DFT results

Task: estimate the r2SCAN+U result for CoO6RhTe (P-31c).
Answer: formation energy relative to the convex hull 64 meV atom⁻¹, density of states at the Fermi level 0.43 per eV per atom, bare electronic specific heat coefficient γ 9.00 mJ/(mol K²), mass density 6.44 g/cc and DFT+SOC formation energy -1.120 eV per atom

Q: What does r2SCAN+rVV10 give for amorphous C91H9 at 2.375 g/cm³ (remark: a learned potential made the glass)?
A: The vibrational entropy (300 K) is 0.613 k_B per atom and the E_ZPE is 178 meV atom⁻¹.

Task: estimate the r2SCAN+rVV10 result for Cd4Se5Zn (R3m).
Answer: heat capacity at 50 K and constant volume 106 J/(mol K), heat capacity at 100 K and constant volume 183 J/(mol K), heat capacity at 200 K and constant volume 229 J/(mol K), heat capacity at 298 K and constant volume 240 J/(mol K), heat capacity at 600 K and constant volume 247 J/(mol K) and heat capacity at 1000 K and constant volume 249 J/(mol K)

Task: estimate the DFT (r2SCAN) result for CaS8Ti4 (R-3m).
Answer: formation energy relative to the convex hull 0.0 meV atom⁻¹, atomisation energy per atom 5.13 eV per atom, density of states at the Fermi level 0.43 per eV per atom, bare electronic specific heat coefficient γ 13.3 mJ/(mol K²) and mass density 2.94 g/cc

Q: What does DFT (r2SCAN) give for Al3Co4Ti (I4/mmm)?
A: The formation energy relative to the convex hull is 14 meV atom⁻¹, the atomisation energy per atom is 4.85 eV per atom, the density of states at the Fermi level is 0.25 per eV per atom, the bare electronic specific heat coefficient γ is 4.80 mJ/(mol K²) and the mass density is 6.39 g/cc.

Q: What does PBEsol+DMFT give for NbW7 (P4/mmm)?
A: The γ is 7.240 mJ/(mol K²).

Q: What does DFT (r2SCAN) give for PtSc2Si (P21/m)?
A: The formation energy relative to the convex hull is 5 meV atom⁻¹, the atomisation energy per atom is 5.70 eV per atom, the density of states at the Fermi level is 0.18 per eV per atom, the bare electronic specific heat coefficient γ is 1.68 mJ/(mol K²), the mass density is 6.93 g/cc and the DFT+SOC formation energy is -1.093 eV per atom.

Q: What does DFT (r2SCAN) give for Co6Ga5Zr (Cmmm)?
A: The formation energy relative to the convex hull is 37 meV atom⁻¹, the atomisation energy per atom is 4.26 eV per atom, the density of states at the Fermi level is 0.29 per eV per atom, the bare electronic specific heat coefficient γ is 8.3 mJ/(mol K²) and the mass density is 8.82 g/cc.